With r2SCAN, we obtain for CaAgGa2Al (I-4m2) an unscreened Drude ħω_p of 5.47 eV, a smallest eigenvalue of the unscreened plasma frequency tensor of 5.33 eV, a first (lowest) plasmon energy of 13.36 eV, an absorptance averaged over the solar spectrum in the opaque limit of 43 %, a visible light transmission (VLT) through a 10 nm film of 23 % and a width of the hyperbolic region of 0.00 eV. With r2SCAN, we obtain for Ga$_{2}$O$_{5}$Zn$_{2}$ (R3m) (+3% biaxial strain parallel to (10$\bar{1}$0), zero out-of-plane strain) a lowest zone-center optical phonon frequency (negative if imaginary) of 61.72 cm^-1. Calculations on SrLaAgSe3 (Pnma) with r2SCAN+rVV10 yield a centroid of the occupied Se 4p PDOS (E$_{VBM}$ = 0) of -1.98 eV. Calculations on Fe$_{2}$Hf$_{3}$ (P4/mmm) with r2SCAN yield a bulk modulus B$_{0}$ of 135 GPa.